Calculated properties

1. Sr(AsF6)2 in No. 122: DFT (r2SCAN) powder SHG coefficient 0.01 pm/V, maximum second-order NLO coefficient d for co-polarized fundamental and SH waves 0.01 pm/V, Miller δ 0.019 pm/V
2. MgAl2TeSe3 in No. 1: DFT (r2SCAN) powder SHG coefficient 11.7 pm/V, maximum second-order NLO coefficient d for co-polarized fundamental and SH waves 18.8 pm/V, Miller δ 0.143 pm/V
3. C6H4MoN6O8Zn2 in No. 121: DFT (r2SCAN) powder SHG coefficient 0.23 pm/V, maximum second-order NLO coefficient d for co-polarized fundamental and SH waves 0.32 pm/V, Miller δ 0.084 pm/V
4. alpha-quartz GeO2 in No. 152: DFT (r2SCAN) powder SHG coefficient 1.12 pm/V, maximum second-order NLO coefficient d for co-polarized fundamental and SH waves 1.63 pm/V, Miller δ 0.152 pm/V
5. MoO2F2 in No. 26: DFT (r2SCAN) powder SHG coefficient 5.24 pm/V, maximum second-order NLO coefficient d for co-polarized fundamental and SH waves 12.2 pm/V, Miller δ 1.400 pm/V
6. orthorhombic ZnGeN2: DFT (r2SCAN) powder SHG coefficient 2.83 pm/V, maximum second-order NLO coefficient d for co-polarized fundamental and SH waves 4.58 pm/V, Miller δ 0.031 pm/V
7. w-BN: DFT (r2SCAN) powder SHG coefficient 1.39 pm/V, maximum second-order NLO coefficient d for co-polarized fundamental and SH waves 2.59 pm/V, Miller δ 0.034 pm/V